La2AlSi in Amm2, (010) surface, 11.2 Å film by r2SCAN+SOC → vacuum work function 3.1 eV
CdSnP₈ in P1̄, No. 2, (11̄1) face by DFT (r2SCAN) → vacuum work function 5.1 eV
skutterudite RhAs₃, (100) face, outermost layer As, subsurface Rh by DFT (r2SCAN) → vacuum work function 4.9 eV
Cu₅Ag₄ in I4/mmm, No. 139, (001) face by DFT (r2SCAN) → vacuum work function 4.2 eV
Zr₅Si₂Te in I4/mcm, No. 140, (101) face, outermost layer half a layer of Zr, subsurface Zr and Si by DFT (r2SCAN) → vacuum work function 3.2 eV
Mn₅Ga₂Al in I4/mmm, No. 139, (114) face by DFT (r2SCAN) → vacuum work function 4.5 eV
YZn2Ga2 in P4/nmm, (100) surface, 6.1 Å film by hybrid DFT (HSE06) (remark: doubtful: the cells may differ in a second way, such as a distortion that only some of them made, so their differences needn't come from the stated change) → vacuum work function 3.8 eV
Ti4C3O in R-3m, (11-20) surface, 7.6 Å film by DFT (PBEsol) → vacuum work function 3.6 eV